Calculations on electrons in LiMgAs (F-43m) with HSE06+SOC yield a Seebeck coefficient (1e+18 cm⁻³ doping, 900 K) of -582 μV K⁻¹, a Seebeck coefficient (1e+19 cm⁻³ doping, 900 K) of -384 μV K⁻¹, a Seebeck coefficient (1e+20 cm⁻³ doping, 900 K) of -196 μV K⁻¹ and a Seebeck coefficient (1e+21 cm⁻³ doping, 900 K) of -64 μV K⁻¹. Calculations on monoclinic AgScSrTe3 (#12) with HSE06 (remark: doubtful: it includes the strain energy of another functional's geometry) yield an enthalpy of formation of -1.3 eV/atom.